Q: What does r2SCAN give for Pt2NiSn (space group I4/mmm)?
A: The density of states at the Fermi energy including spin-orbit interaction is 0.41 per eV per atom.

Task: estimate the r2SCAN result for V4SnSe8 (space group C2/m, no. 12).
Answer: density of states at the Fermi energy including spin-orbit interaction 0.20 per eV per atom

Q: What does r2SCAN+rVV10 give for Al2Mg2Po5 (space group P-3m1, no. 164)?
A: The density of states at the Fermi energy including spin-orbit interaction is 0.005 per eV per atom.

Task: estimate the r2SCAN result for GaPtBa (space group P2_13, no. 198).
Answer: density of states at the Fermi energy including spin-orbit interaction 0.62 per eV per atom